Computed values

Within DFT (PBE), orthorhombic CoBeP [#62] is found to have a net moment of 0.11 μB/formula unit.